Computed values

r2SCAN+D3(BJ) gives luzonite AlGa3As4 (P-43m) a cell volume of 180.8 Å³ and a number of atoms in the cell of 8.